Computed values

Crystal  Symmetry  Case  Method  Result
Mn1 Ni1 Rh6  P4/mmm  -  r²SCAN  energy above the convex hull 36 meV per atom; E_coh 5.15 eV atom⁻¹; N(EF) 1.20 per eV per atom; Sommerfeld parameter γ from the bare DOS at EF 22.56 mJ/(mol K²); density ρ 11.33 g/cm3
Ag1 Br6 K2 Mn1  P2_1/c  -  r²SCAN+U+rVV10  energy above the convex hull 16 meV per atom; N(EF) 0.17 per eV per atom; Sommerfeld parameter γ from the bare DOS at EF 4.0 mJ/(mol K²); density ρ 4.18 g/cm3
Mo1 Ta3 V8  P3m1  -  r²SCAN  energy above the convex hull 15 meV per atom; E_coh 5.69 eV atom⁻¹; N(EF) 0.55 per eV per atom; Sommerfeld parameter γ from the bare DOS at EF 15.6 mJ/(mol K²); density ρ 9.83 g/cm3; formation energy with SOC -0.117 eV atom⁻¹
Co2 Fe3  I4/mmm  -  r²SCAN  energy above the convex hull 3 meV per atom; E_coh 4.88 eV atom⁻¹; N(EF) 0.34 per eV per atom; Sommerfeld parameter γ from the bare DOS at EF 3.95 mJ/(mol K²); density ρ 8.24 g/cm3
Ge1 Pd4  Cmmm  -  r²SCAN  energy above the convex hull 29 meV per atom; E_coh 4.39 eV atom⁻¹; N(EF) 0.38 per eV per atom; Sommerfeld parameter γ from the bare DOS at EF 4.45 mJ/(mol K²); density ρ 10.47 g/cm3
Ce1 Ge3 Ru1  Pm-3n  -  r²SCAN  energy above the convex hull 0.0 meV per atom; E_coh 5.00 eV atom⁻¹; N(EF) 0.17 per eV per atom; Sommerfeld parameter γ from the bare DOS at EF 2.05 mJ/(mol K²); density ρ 8.25 g/cm3
Pd6GeAs2  P-62m  -  r²SCAN  energy above the convex hull 0.0 meV per atom; E_coh 4.24 eV atom⁻¹; N(EF) 0.46 per eV per atom; Sommerfeld parameter γ from the bare DOS at EF 9.81 mJ/(mol K²); density ρ 10.34 g/cm3
Ti6CrGa2  P-62m  -  r²SCAN  energy above the convex hull 71 meV per atom; E_coh 4.38 eV atom⁻¹; N(EF) 0.62 per eV per atom; Sommerfeld parameter γ from the bare DOS at EF 13.05 mJ/(mol K²); density ρ 5.36 g/cm3
Na3SbS3  P213  -  r²SCAN  heat capacity at constant volume (50 K) 60.9 J/(mol K); heat capacity at constant volume (100 K) 116.9 J/(mol K); heat capacity at constant volume (200 K) 154.7 J/(mol K); heat capacity at constant volume (298 K) 164.5 J/(mol K); heat capacity at constant volume (600 K) 172.2 J/(mol K); heat capacity at constant volume (1000 K) 173.6 J/(mol K)
C1 Hf2 Sb1  P6_3/mmc  -  r²SCAN  energy above the convex hull 25 meV per atom; E_coh 6.55 eV atom⁻¹; N(EF) 0.43 per eV per atom; Sommerfeld parameter γ from the bare DOS at EF 4.04 mJ/(mol K²); density ρ 11.75 g/cm3; formation energy with SOC -0.831 eV atom⁻¹
Ga1 In6 Mg5  Immm  -  r²SCAN  energy above the convex hull 27 meV per atom; E_coh 2.25 eV atom⁻¹; N(EF) 0.36 per eV per atom; Sommerfeld parameter γ from the bare DOS at EF 10.2 mJ/(mol K²); density ρ 5.40 g/cm3
Ni4 Rh1(1 1 0) surface  I4/m  film thickness 7.9 Å  PBEsol+DMFT  Sommerfeld coefficient γ 60.90 mJ/(mol K²)